GaAlAs2 [Pmm2, #25] by r2SCAN → mean atomic volume 23 A^3/atom
FeIr5 [Cmmm, #65] by r2SCAN → mean atomic volume 14 A^3/atom
NiSnTeO6 [P-31c] by r²SCAN+U → mean atomic volume 11 A^3/atom
CrB-type scandium monosilicide [Cmcm, #63], uniaxially strained by -1% along [010] by CHGNet 0.3.0 (machine-learned potential) → mean atomic volume 18 A^3/atom